{"compound": "YbPo", "space_group": "Fm-3m", "method": "Boltzmann equation in r²SCAN", "remark": "without scattering by electrons", "κL anisotropy (max/min) at 300 K from the r²SCAN phonon BTE": 1.00, "lattice thermal conductivity along the least conductive direction at 300 K (BTE, r2SCAN) [W/(m K)]": 9.45, "Tr(κL)/3 (r2SCAN, T = 300 K) [W/(m K)]": 9.5}
{"compound": "Ra2AgF6", "space_group": "Cmce, No. 64", "method": "r2SCAN", "energy above the convex hull [meV/atom]": 0.0, "cohesive energy [eV/atom]": 4.41, "ρ [g cm⁻³]": 7.17, "formation energy per atom including spin-orbit coupling [eV/atom]": -3.174}